Formula; Theory; Result
NbAs(101)/YInO3(11-20) interface; r2SCAN+rVV10; "minimum interfacial distance 1.79 Å; interface dipole potential step ΔV 1.02 eV"
Ru(10-10)/InGaO3(0001) interface; r2SCAN+rVV10; "minimum interfacial distance 1.94 Å; interface dipole potential step ΔV 0.07 eV"
YNi2(110)/Sb2Se3(100) interface; r2SCAN+rVV10; "minimum interfacial distance 2.29 Å; interface dipole potential step ΔV -0.45 eV"
Cr5B3(001)/InI(010) interface; r2SCAN+rVV10; "minimum interfacial distance 2.57 Å; interface dipole potential step ΔV 0.53 eV"
PtCoO2(0001)/Pd3P2S8(0001) interface; r2SCAN+rVV10; "minimum interfacial distance 2.11 Å; interface dipole potential step ΔV 0.09 eV"
Fd-3m Bi2Ir2O7(100) on P41212 SiO2(001); r2SCAN+rVV10; "minimum interfacial distance 1.60 Å; interface dipole potential step ΔV -3.10 eV"
Al(111)/Cs2O(0001) interface; r2SCAN+rVV10; "minimum interfacial distance 3.82 Å; interface dipole potential step ΔV 2.41 eV"
P41212 SiO2(001) on P2/c GdTaO4(11-1); r2SCAN+rVV10; minimum interfacial distance 1.65 Å
Fm-3m Pd(111) on R-3m NiCl2(0001); r2SCAN+rVV10; "minimum interfacial distance 2.79 Å; interface dipole potential step ΔV 0.28 eV"
TaN(11-20) [P-62m]/Mo(100) interface, coincidence cell 3; r2SCAN+rVV10; minimum interfacial distance 2.01 Å
HfB2(11-20)/NaInS2(10-14) interface; r2SCAN+rVV10; "minimum interfacial distance 1.87 Å; interface dipole potential step ΔV 0.78 eV"
Cu2ZnSnS4(100)/CsPbCl3(100) interface; r2SCAN+rVV10; minimum interfacial distance 2.32 Å
TiN(100)/SrNiF6(11-20) interface; r2SCAN+rVV10; "minimum interfacial distance 1.78 Å; interface dipole potential step ΔV -4.61 eV"
HfTe3(001)/CdCN2(01-12) interface; r2SCAN+rVV10; "minimum interfacial distance 3.31 Å; interface dipole potential step ΔV -0.111 eV"
TaSe3(001)/AlP(110) interface; r2SCAN+rVV10; "minimum interfacial distance 2.33 Å; interface dipole potential step ΔV 0.885 eV"
Fm-3m MgO(100) on Fd-3m ZnGa2O4(100); r2SCAN+rVV10; "minimum interfacial distance 1.92 Å; interface dipole potential step ΔV -1.42 eV"
MoSi2(001)/YNiSb(100) interface; r2SCAN+rVV10; "minimum interfacial distance 2.17 Å; interface dipole potential step ΔV 1.05 eV"
Ir2Si(010)/cubic ZnS(110) interface; r2SCAN+rVV10; "minimum interfacial distance 2.36 Å; interface dipole potential step ΔV 0.03 eV"
VH2(110)/tetragonal GeO2(110) interface; r2SCAN+rVV10; "minimum interfacial distance 1.94 Å; interface dipole potential step ΔV -2.42 eV"
LaCuOS(001)/Cu3VSe4(100) interface; r2SCAN+rVV10; minimum interfacial distance 2.24 Å
Nb5N6(0001)/InAs(111)A interface; r2SCAN+rVV10; "minimum interfacial distance 2.60 Å; interface dipole potential step ΔV -0.120 eV"
HfB12(110)/Cu2O(110) interface; r2SCAN+rVV10; "minimum interfacial distance 2.01 Å; interface dipole potential step ΔV 0.08 eV"
Fm-3m Pt(110) on P63/mmc YSF(0001), fit 3; r2SCAN+rVV10; "minimum interfacial distance 2.20 Å; interface dipole potential step ΔV -1.40 eV"
Fm-3m Ag(100) on I4/mmm Ba4Sb2O(001); r2SCAN+rVV10; "minimum interfacial distance 2.90 Å; interface dipole potential step ΔV 1.82 eV"